Calculated properties

* orthorhombic Br2Ge [Fdd2]: r²SCAN+rVV10 volume of the conventional unit cell 2202 Å³, number of formula units Z 24
* monoclinic Bi2Sb4Se6Te3 [C2/m]: PET-OMat-S+D3(BJ) (machine-learned potential) unit cell volume (30 atoms) 863.1 Å³
* tetragonal Cl2Pb [P42/mnm]: PET-MAD-S 1.6 (machine-learned potential) cell volume V (6 atoms) 202.3 Å³
* NbVO5 [Pnma]: r²SCAN+rVV10 unit-cell volume 458.6 Å³, number of atoms in the cell 28, volume per atom 16.38 Å³
* monoclinic C32EuN32Ni8Zn7 [C2]: r2SCAN unit cell volume 2722 Å³, number of atoms in the cell 160, volume per atom 17.01 Å³
* Sr2CaN2 [I4/mmm]: MACE-MPA-0 (machine-learned potential) unit cell volume 220.7 Å³, number of formula units Z 2
* cubic Cu3Ti [Pm-3m]: r2SCAN unit cell volume (4 atoms) 52.36 Å³
* monoclinic Bi3S8Sb [Cm]: r²SCAN+D3(BJ) cell volume V (Z = 2) 574.3 Å³, volume per atom 23.93 Å³
* C4H3N3 [Pc]: r²SCAN+D3(BJ) unit cell volume (Z = 2) 207.4 Å³
* monoclinic AlGaIn2N4 [Pm]: PET-OMAD-S (machine-learned potential) conventional cell volume (8 atoms) 104.4 Å³
* trigonal CaF6Ge [P-31c]: r2SCAN cell volume (16 atoms) 218.8 Å³
* cubic Cd3MgSe4 [P-43m]: optB86b-vdW unit cell volume 226.6 Å³, number of formula units Z 1
* tetragonal ILaO4Y2 [P4/mmm]: PBEsol unit cell volume (8 atoms) 148.0 Å³
* Fe2Co3Pt4 [C2/m]: PBEsol volume of the unit cell 232.2 Å³, number of formula units Z 2
* trigonal CdO6TeTi [P312]: HSE06 cell volume V 111.2 Å³, number of formula units Z 1, volume per atom 12.35 Å³
* monoclinic K2Mg2S2Se [C2/m]: r²SCAN+rVV10 unit cell volume 375.1 Å³, number of formula units Z 2, volume per atom 26.79 Å³
* rhombohedral GaInO3 [R3c]: MACE-MPA-0 (machine-learned potential) volume of the unit cell (hexagonal axes) 342.9 Å³, number of atoms in the cell 30
* CdS [Pmmn]: r²SCAN+rVV10 cell volume 326.6 Å³, number of atoms in the cell 12, volume per atom 27.22 Å³
* tetragonal IrPdSc2 [P4/mmm]: r2SCAN volume of the conventional unit cell (Z = 1) 68.56 Å³
* monoclinic AlAs2Ga2InN2 [Cm]: PET-OMAD-S (machine-learned potential) unit cell volume (16 atoms) 278.8 Å³
* β-K3AlF6 [I4/m]: HSE06 volume of the conventional unit cell 1550 Å³, number of atoms in the cell 100
* trigonal AlAu2MgZn [P3m1]: PBEsol+D3(BJ) volume of the unit cell 86.07 Å³, number of atoms in the cell 5
* Co2FeRuS5 [I-4]: r²SCAN+rVV10 volume of the conventional unit cell (144 atoms) 2241 Å³, volume per atom 15.56 Å³
* SiGe [P-4m2]: r2SCAN unit-cell volume 170.6 Å³, number of atoms in the cell 8